DFT results

We ran r2SCAN+U on Na2Ce2Br7 in Imm2, #44 and found that its number of 5d electrons per cerium atom in filled states is 1.6, its number of 4f electrons per cerium atom in filled states is 1.3, its mean energy of the filled cerium 4f states measured from the valence band edge is -1.18 eV, its number of 4p electrons per bromine atom in filled states is 5.5 and its mean energy of the filled bromine 4p states measured from the valence band edge is -4.50 eV. When SrYAuTe3 in Pnma, #62 is calculated with HSE06, the calculated E_gap is 1.27 eV.